Zr3NiPt2Zn2Al in Amm2 was studied in r2SCAN, where its bulk modulus B equals 156 GPa.
Mg5IrAg in P4/mmm was studied in r2SCAN, where its bulk modulus B equals 65 GPa.